compound, space group, method, remark, magnetic moment per formula unit [μB]
Sc3RhN (scandium rhodium nitride), "P4/nmm, No. 129", r2SCAN, -, 0.00
AgWCl6 (silver tungsten chloride), "P-1, No. 2", r²SCAN+U+rVV10, -, 1.00
tetragonal Fe2B, "I4/mcm, No. 140", r2SCAN, -, 4.64
LiDyO2 (lithium dysprosium oxide), "Pnma, No. 62", r2SCAN, 4f moments left out, 0.00
AlB2-type BaGa2, "P6/mmm, No. 191", r²SCAN+rVV10, -, 0.00
BaMg2Cd4, Pnma, r2SCAN, -, 0.00
TiSi3, Imma, r2SCAN, -, 0.00
MoCo3 intermetallic, "P-6m2, No. 187", PBEsol, other calculations of this phase find no net moment, 3.84
Fe5NiSnGe (iron nickel tin germanide), "Amm2, No. 38", PBEsol, another spin order may be lower, 11.54
Gd3NSe3, "Pnma, No. 62", r2SCAN, the magnetic order is undecided, 7.0
MnFe5Ni2 intermetallic, "I4/mmm, No. 139", LAK, another spin order may be lower, 18.66
NaMo2O4 (sodium molybdenum oxide), "Pm, No. 6", PBEsol, -, 0.00